trigonal HgInTeI (P3m1)
functional: rVV10
remark: without LO-TO splitting
maximum zone-center phonon frequency (no LO-TO splitting): 182 cm⁻¹

tetragonal Mg2Y2Ag3Au (I4mm)
functional: DFT-r2SCAN
transverse wave speed cT in a polycrystalline solid: 1.970 km s⁻¹
Debye temperature from elastic constants: 238.4 K

tetragonal Ti2FeIr2CuGa2 (P-4m2), P-4m2 order with 100% unlike pairs
functional: DFT-r2SCAN
DOS near EF (about ±0.4 eV): 0.502 states/eV per atom

non-crystalline Ge0.29S0.71
functional: r²SCAN+rVV10
remark: a learned potential made the glass
ε∞: 4.29
εs: 5.71

monoclinic Cs2SrPb2Se4 (C2/m)
functional: DFT-PBEsol
bulk modulus: 20 GPa

trigonal Cd2MnI6 (P-31m)
functional: DFT (LDA)
remark: doubtful
electron effective mass: 1.20 m0

tetragonal Ba2Zn2BiSbF2 (P4mm)
functional: DFT-r2SCAN
remark: without LO-TO splitting
maximum zone-center phonon frequency (no LO-TO splitting): 236 cm⁻¹

monoclinic Na3Y(BO3)2 (P2_1/c)
functional: DFT-r2SCAN
valence-band separation Ev1 − Ev2: 0.00 eV

MgTa2S4 (Imm2)
functional: r²SCAN + spin-orbit coupling
remark: The undoped crystal's own electrons and holes change the coefficient by 10 μV/K or more up to 10¹⁸ per cm³ at 300 K, up to 10¹⁹ at 600 K and up to 10²⁰ at 900 K, and the second set's often at heavier doping and lower temperature too. Those values, of which some even have their sign reversed, hang on the gap, and on giving electrons and holes the same relaxation time. r2SCAN usually makes a gap too narrow. HSE06 gives these bands a gap of 0.48 eV
300 K conductivity-to-relaxation-time ratio (undoped): 0.016 ×10¹⁸ per Ω m s
600 K conductivity-to-relaxation-time ratio (undoped): 0.52 ×10¹⁸ per Ω m s
900 K conductivity-to-relaxation-time ratio (undoped): 2.2 ×10¹⁸ per Ω m s

rhombohedral ZnMnTi2O6 (R3), at 300 K
functional: r²SCAN+U
intragranular κ_lat along the a axis (grain size 100 nm): 4.2 W/(m·K)
lattice contribution to the thermal conductivity along b within one grain of size 100 nm: 4.2 W/(m·K)
phonon thermal conductivity in the c direction inside one 100 nm grain: 3.2 W/(m·K)

triclinic C28H28Br2N4O10Zn (P-1)
functional: r²SCAN+rVV10
electron effective mass: 9.00 m0

monoclinic TaMo2S3Se3 (Cm)
functional: mBEEF
remark: doubtful: it includes the strain energy of another functional's geometry
ΔHf: -0.68 eV/atom

P42/mnm MgF2(110) on Fm-3m HfO2(110), fit 3
functional: r²SCAN+rVV10
work of separation W_sep: 1.17 J m⁻²
minimum atom–atom distance between film and substrate: 2.01 Å
interface dipole: 2.79 eV

monoclinic Ru2I3Cl3 (Pm)
functional: r²SCAN+rVV10
ΔHf: -0.47 eV/atom

orthorhombic Ca2MgWN4 (Pmn2_1)
functional: r²SCAN shifted to the HSE06 gap
photon energy at which the direct absorption coefficient reaches 1 μm⁻¹: 4.00 eV
calculated optical absorption onset relative to Eg: 0.31 eV
photon energy at which the direct absorption coefficient reaches 10 μm⁻¹: 4.49 eV
optical absorption coefficient for vertical transitions at a wavelength of 589 nm: 0.00 per μm
maximum theoretical PV efficiency for a 0.5-micrometer-thick absorber (direct absorption only): 0.0 %

Sc5SbSe5, slab model of the (100) surface, about 12 Å thick (on the ordered crystal's own axes)
functional: DFT (LDA)
work function: 4.08 eV

a-AlO1.29N0.14/gallium nitride
functional: dielectric-dependent PBE0
remark: a learned potential made the glass
calculated forbidden gap width of the dielectric: 6.48 eV

monoclinic Sr2MgUO6 (P2_1/c), Sr-site vacancy, in the growth that favours it most
functional: r²SCAN with HSE06 band edges
defect formation energy at the valence band maximum (q = +3): 2.11 eV
defect formation energy at the valence band maximum (q = +1): 2.96 eV
defect formation energy at the valence band maximum (q = 0): 4.05 eV
defect formation energy at the valence band maximum (q = -1): 5.11 eV
defect formation energy at the valence band maximum (q = -2): 6.18 eV

γ-tantalum oxynitride, (110) surface, terminated by O over N
functional: DFT-r2SCAN
surface energy σ: 1.07 J m⁻²

triclinic C19H17BrO2 (P-1)
functional: r²SCAN+rVV10
electric field gradient Vzz at Br: 74.1 ×10²¹ V/m²
EFG asymmetry parameter η at the Br site: 0.14
Br quadrupolar coupling magnitude: 553 MHz
highest zero-field quadrupole resonance frequency of the Br nuclei: 277 MHz

tetragonal AuInSe2 (I-42m), CB electrons
functional: HSE06 + spin-orbit coupling
largest ratio of power factor to scattering time at 300 K with a thermopower of at least 100 μV/K in magnitude: 2.4 ×10¹⁰ W/(m K² s)
largest ratio of power factor to scattering time at 600 K with a thermopower of at least 100 μV/K in magnitude: 18 ×10¹⁰ W/(m K² s)

PtTeSe/ZrSSe van der Waals heterostructure
functional: r²SCAN+rVV10 with HSE06 band edges
band offset CBM(PtTeSe) − CBM(ZrSSe): 0.374 eV

delta′-strontium metasilicate, holes
functional: r²SCAN + spin-orbit coupling
remark: The holes are so heavy that they may hop rather than move in bands, which the calculation assumes
Seebeck coefficient at 300 K and a carrier concentration of 1e+18 cm⁻³: 754 μV/K
Seebeck coefficient at 300 K and a carrier concentration of 1e+19 cm⁻³: 555 μV/K
Seebeck coefficient at 300 K and a carrier concentration of 1e+20 cm⁻³: 357 μV/K
Seebeck coefficient at 300 K and a carrier concentration of 1e+21 cm⁻³: 155 μV/K

orthorhombic zirconium titanate (ZrTiO4) (P2_12_12)
functional: DFT-r2SCAN
εs: 72.9
expt.: ZrTiO4 (alpha-PbO2 type, Pbcn): static permittivity = 42.4 (ceramic, at 8.3 GHz)